Calculated properties

Sr2NpPuO6 [P21/c, no. 14] by DFT (r2SCAN) -> mean atomic volume 15.8 Å3/atom
OsPt2 [P-3m1] by BEEF-vdW -> mean atomic volume 15.3 Å3/atom